{"compound": "orthorhombic BaBiO₂Cl", "space_group": "Cmcm", "system": "at T = 300 K", "method": "r²SCAN", "lattice thermal conductivity within one 100 nm grain (a) [W/(m K)]": 2.6, "lattice thermal conductivity within one 100 nm grain (b) [W/(m K)]": 0.82, "lattice thermal conductivity within one 100 nm grain (c) [W/(m K)]": 5.1}
{"compound": "trigonal Na₃InCl₆", "space_group": "P3̄1c", "system": "at T = 300 K", "method": "r2SCAN+rVV10", "lattice thermal conductivity within one 100 nm grain (a) [W/(m K)]": 0.76, "lattice thermal conductivity within one 100 nm grain (b) [W/(m K)]": 0.76, "lattice thermal conductivity within one 100 nm grain (c) [W/(m K)]": 0.85}
{"compound": "hexagonal Sr₃V₂O₃S₄", "space_group": "P6₃", "system": "at T = 300 K", "method": "r²SCAN", "lattice thermal conductivity within one 100 nm grain (a) [W/(m K)]": 0.84, "lattice thermal conductivity within one 100 nm grain (b) [W/(m K)]": 0.84, "lattice thermal conductivity within one 100 nm grain (c) [W/(m K)]": 1.7}
{"compound": "rhombohedral SrLaON", "space_group": "R3m", "system": "at T = 600 K", "method": "r²SCAN", "lattice thermal conductivity within one 100 nm grain (a) [W/(m K)]": 2.6, "lattice thermal conductivity within one 100 nm grain (b) [W/(m K)]": 2.6, "lattice thermal conductivity within one 100 nm grain (c) [W/(m K)]": 1.7}
{"compound": "triclinic Sr₂P₂TeO₉", "space_group": "P1̄", "system": "at T = 300 K", "method": "r²SCAN", "lattice thermal conductivity within one 100 nm grain (a) [W/(m K)]": 1.1, "lattice thermal conductivity within one 100 nm grain (b) [W/(m K)]": 1.5, "lattice thermal conductivity within one 100 nm grain (c) [W/(m K)]": 1.2}
{"compound": "tetragonal ZnCr₅S₈", "space_group": "I4̄m2", "system": "at T = 600 K", "method": "r²SCAN", "lattice thermal conductivity within one 100 nm grain (a) [W/(m K)]": 3.6, "lattice thermal conductivity within one 100 nm grain (b) [W/(m K)]": 3.6, "lattice thermal conductivity within one 100 nm grain (c) [W/(m K)]": 3.2}
{"compound": "monoclinic BaSr₃Zr₄O₁₂", "space_group": "Pm", "system": "at T = 300 K", "method": "r²SCAN", "lattice thermal conductivity within one 100 nm grain (a) [W/(m K)]": 2.3, "lattice thermal conductivity within one 100 nm grain (b) [W/(m K)]": 2.2, "lattice thermal conductivity within one 100 nm grain (c) [W/(m K)]": 2.2}
{"compound": "rhombohedral NaNdSe₂", "space_group": "R3̄m", "system": "at T = 300 K", "method": "r2SCAN+rVV10", "lattice thermal conductivity within one 100 nm grain (a) [W/(m K)]": 3.6, "lattice thermal conductivity within one 100 nm grain (b) [W/(m K)]": 3.6, "lattice thermal conductivity within one 100 nm grain (c) [W/(m K)]": 1.1}
{"compound": "BiI3", "space_group": "P-31m", "system": "at 300 K", "method": "r2SCAN+rVV10", "lattice thermal conductivity within one 100 nm grain (a) [W/(m K)]": 0.50, "lattice thermal conductivity within one 100 nm grain (b) [W/(m K)]": 0.50, "lattice thermal conductivity within one 100 nm grain (c) [W/(m K)]": 0.37}
{"compound": "tetragonal Ag₂InAlSe₄", "space_group": "I4̄", "system": "at T = 300 K", "method": "r2SCAN+rVV10", "lattice thermal conductivity within one 100 nm grain (a) [W/(m K)]": 0.48, "lattice thermal conductivity within one 100 nm grain (b) [W/(m K)]": 0.48, "lattice thermal conductivity within one 100 nm grain (c) [W/(m K)]": 0.41}
{"compound": "LiSr2Fe2N3", "space_group": "C2/c", "system": "at 600 K", "method": "r²SCAN", "lattice thermal conductivity within one 100 nm grain (a) [W/(m K)]": 2.5, "lattice thermal conductivity within one 100 nm grain (b) [W/(m K)]": 2.0, "lattice thermal conductivity within one 100 nm grain (c) [W/(m K)]": 2.2}
{"compound": "gadolinium orthoferrite (GdFeO₃)", "system": "at T = 300 K", "method": "r2SCAN+U", "lattice thermal conductivity within one 100 nm grain (a) [W/(m K)]": 3.5, "lattice thermal conductivity within one 100 nm grain (b) [W/(m K)]": 3.8, "lattice thermal conductivity within one 100 nm grain (c) [W/(m K)]": 3.7}
{"compound": "NaBe4SbO7", "space_group": "P63mc", "system": "at 600 K", "method": "r²SCAN", "lattice thermal conductivity within one 100 nm grain (a) [W/(m K)]": 5.4, "lattice thermal conductivity within one 100 nm grain (b) [W/(m K)]": 5.4, "lattice thermal conductivity within one 100 nm grain (c) [W/(m K)]": 4.5}
{"compound": "Co(VO)2(PO4)2·4H2O", "space_group": "P-1", "system": "at 300 K", "method": "r2SCAN+U", "lattice thermal conductivity within one 100 nm grain (c) [W/(m K)]": 2.8}
{"compound": "monoclinic Ba₂Ni(BO₃)₂", "space_group": "C2/m", "system": "at T = 300 K", "method": "r2SCAN+U", "lattice thermal conductivity within one 100 nm grain (a) [W/(m K)]": 2.9, "lattice thermal conductivity within one 100 nm grain (b) [W/(m K)]": 2.8, "lattice thermal conductivity within one 100 nm grain (c) [W/(m K)]": 1.8}
{"compound": "rhombohedral Li₈PbO₆", "space_group": "R3̄", "system": "at T = 300 K", "method": "r²SCAN", "lattice thermal conductivity within one 100 nm grain (a) [W/(m K)]": 2.9, "lattice thermal conductivity within one 100 nm grain (b) [W/(m K)]": 2.9, "lattice thermal conductivity within one 100 nm grain (c) [W/(m K)]": 3.1}
{"compound": "hexagonal MgO", "space_group": "P6₃/mmc", "system": "at T = 300 K", "method": "r²SCAN", "lattice thermal conductivity within one 100 nm grain (a) [W/(m K)]": 21, "lattice thermal conductivity within one 100 nm grain (b) [W/(m K)]": 21, "lattice thermal conductivity within one 100 nm grain (c) [W/(m K)]": 11}
{"compound": "monoclinic LaYO₂Se", "space_group": "P2₁/m", "system": "at T = 600 K", "method": "r²SCAN", "lattice thermal conductivity within one 100 nm grain (a) [W/(m K)]": 1.4, "lattice thermal conductivity within one 100 nm grain (b) [W/(m K)]": 3.6, "lattice thermal conductivity within one 100 nm grain (c) [W/(m K)]": 2.1}
{"compound": "HgIn4As4Se", "space_group": "R3m", "system": "at 300 K", "method": "r2SCAN+rVV10", "lattice thermal conductivity within one 100 nm grain (a) [W/(m K)]": 2.8, "lattice thermal conductivity within one 100 nm grain (b) [W/(m K)]": 2.8, "lattice thermal conductivity within one 100 nm grain (c) [W/(m K)]": 0.79}
{"compound": "ferrobustamite (Ca₅FeSi₆O₁₈)", "system": "at T = 300 K", "method": "r2SCAN+U", "lattice thermal conductivity within one 100 nm grain (a) [W/(m K)]": 3.5, "lattice thermal conductivity within one 100 nm grain (b) [W/(m K)]": 2.2, "lattice thermal conductivity within one 100 nm grain (c) [W/(m K)]": 2.4}
{"compound": "MgZn3(CO3)4", "space_group": "R-3", "system": "at 300 K", "method": "r²SCAN", "lattice thermal conductivity within one 100 nm grain (a) [W/(m K)]": 3.9, "lattice thermal conductivity within one 100 nm grain (b) [W/(m K)]": 3.9, "lattice thermal conductivity within one 100 nm grain (c) [W/(m K)]": 3.4}
{"compound": "trigonal Ba₃Cu₂RuO₉", "space_group": "P3̄m1", "system": "at T = 300 K", "method": "r²SCAN", "remark": "metallic, and in good metals electrons carry most of the heat; the lattice part leaves out scattering by electrons, so may be too high", "lattice thermal conductivity within one 100 nm grain (a) [W/(m K)]": 1.9, "lattice thermal conductivity within one 100 nm grain (b) [W/(m K)]": 1.9, "lattice thermal conductivity within one 100 nm grain (c) [W/(m K)]": 1.8}
{"compound": "CdI2-type MgI2", "space_group": "P-3m1", "system": "at 300 K", "method": "r2SCAN+rVV10", "lattice thermal conductivity within one 100 nm grain (a) [W/(m K)]": 3.0, "lattice thermal conductivity within one 100 nm grain (b) [W/(m K)]": 3.0, "lattice thermal conductivity within one 100 nm grain (c) [W/(m K)]": 0.46}
{"compound": "YFeW2O8", "space_group": "P-1", "system": "at 300 K", "method": "r2SCAN+U", "lattice thermal conductivity within one 100 nm grain (a) [W/(m K)]": 2.8, "lattice thermal conductivity within one 100 nm grain (b) [W/(m K)]": 1.8, "lattice thermal conductivity within one 100 nm grain (c) [W/(m K)]": 1.9}
{"compound": "CdP4", "space_group": "P21/c", "system": "at 300 K", "method": "r²SCAN", "lattice thermal conductivity within one 100 nm grain (a) [W/(m K)]": 0.71, "lattice thermal conductivity within one 100 nm grain (b) [W/(m K)]": 1.4, "lattice thermal conductivity within one 100 nm grain (c) [W/(m K)]": 1.2}
{"compound": "tetragonal Be₃P₂", "space_group": "P4₂/nmc", "system": "at T = 300 K", "method": "r²SCAN", "lattice thermal conductivity within one 100 nm grain (a) [W/(m K)]": 12, "lattice thermal conductivity within one 100 nm grain (b) [W/(m K)]": 12, "lattice thermal conductivity within one 100 nm grain (c) [W/(m K)]": 8.6}
{"compound": "monoclinic Na₂ZnB₆O₁₁", "space_group": "C2/c", "system": "at T = 300 K", "method": "r²SCAN", "lattice thermal conductivity within one 100 nm grain (b) [W/(m K)]": 1.1, "lattice thermal conductivity within one 100 nm grain (c) [W/(m K)]": 1.2}
{"compound": "Zn3Ga2Se6", "space_group": "R3", "system": "at 600 K", "method": "r²SCAN", "lattice thermal conductivity within one 100 nm grain (a) [W/(m K)]": 1.6, "lattice thermal conductivity within one 100 nm grain (b) [W/(m K)]": 1.6, "lattice thermal conductivity within one 100 nm grain (c) [W/(m K)]": 1.9}
{"compound": "tetragonal BaHg₂O₂Cl₂", "space_group": "P4/mbm", "system": "at T = 300 K", "method": "r²SCAN", "lattice thermal conductivity within one 100 nm grain (a) [W/(m K)]": 0.85, "lattice thermal conductivity within one 100 nm grain (b) [W/(m K)]": 0.85, "lattice thermal conductivity within one 100 nm grain (c) [W/(m K)]": 0.90}
{"compound": "monoclinic MgInF₅", "space_group": "C2/c", "system": "at T = 300 K", "method": "r²SCAN", "lattice thermal conductivity within one 100 nm grain (a) [W/(m K)]": 3.3, "lattice thermal conductivity within one 100 nm grain (b) [W/(m K)]": 2.0, "lattice thermal conductivity within one 100 nm grain (c) [W/(m K)]": 2.3}
{"compound": "Ba2ZnSi2O7", "space_group": "C2/c", "system": "at 300 K", "method": "r²SCAN", "lattice thermal conductivity within one 100 nm grain (a) [W/(m K)]": 2.6, "lattice thermal conductivity within one 100 nm grain (b) [W/(m K)]": 1.7, "lattice thermal conductivity within one 100 nm grain (c) [W/(m K)]": 2.7}
{"compound": "ZnMn3Cr8S16", "space_group": "R3m", "system": "at 300 K", "method": "r²SCAN", "lattice thermal conductivity within one 100 nm grain (a) [W/(m K)]": 6.7, "lattice thermal conductivity within one 100 nm grain (b) [W/(m K)]": 6.7, "lattice thermal conductivity within one 100 nm grain (c) [W/(m K)]": 6.9}